Formula	Space group	Case	Theory	Result
Sc2GeP	Cmcm, no. 63	-	r²SCAN	E above hull 5 meV atom⁻¹; energy of cohesion 5.12 eV atom⁻¹; N(EF) 0.32 per eV per atom; Sommerfeld constant without mass enhancement 3.00 mJ/(mol K²); crystal density 4.22 g cm⁻³
Nb2ZnC	P63/mmc, no. 194	-1% biaxial strain in the (10-10) plane	PBEsol+DMFT	Sommerfeld constant 2.700 mJ/(mol K²)
LaZnSi2	I41/amd, no. 141	-	r²SCAN	E above hull 63 meV atom⁻¹; energy of cohesion 4.21 eV atom⁻¹; N(EF) 0.32 per eV per atom; Sommerfeld constant without mass enhancement 3.04 mJ/(mol K²); crystal density 5.44 g cm⁻³
Ir2Co	C2/m	-	PBEsol+DMFT	Sommerfeld constant 18.822 mJ/(mol K²)
Mn4P6ON12	I-43m, no. 217	-	r²SCAN	isochoric heat capacity CV at T = 50 K 34 J/(mol K); isochoric heat capacity CV at T = 100 K 115 J/(mol K); isochoric heat capacity CV at T = 200 K 248 J/(mol K); isochoric heat capacity CV at T = 298 K 343 J/(mol K); isochoric heat capacity CV at T = 600 K 483 J/(mol K); isochoric heat capacity CV at T = 1000 K 536 J/(mol K)
SrRhSn3	I4mm, no. 107	-	r²SCAN	E above hull 8 meV atom⁻¹; energy of cohesion 3.99 eV atom⁻¹; N(EF) 0.35 per eV per atom; Sommerfeld constant without mass enhancement 4.15 mJ/(mol K²); crystal density 7.07 g cm⁻³; formation energy per atom including spin-orbit coupling -0.589 eV atom⁻¹
La2RuAg	P2/m	-	r²SCAN	E above hull 42 meV atom⁻¹; energy of cohesion 4.51 eV atom⁻¹; N(EF) 0.59 per eV per atom; Sommerfeld constant without mass enhancement 5.60 mJ/(mol K²); crystal density 7.97 g cm⁻³
Pt2P	Cmc21, no. 36	-	r²SCAN	E above hull 131 meV atom⁻¹; energy of cohesion 5.27 eV atom⁻¹; N(EF) 0.25 per eV per atom; Sommerfeld constant without mass enhancement 1.74 mJ/(mol K²); crystal density 15.16 g cm⁻³; formation energy per atom including spin-orbit coupling -0.321 eV atom⁻¹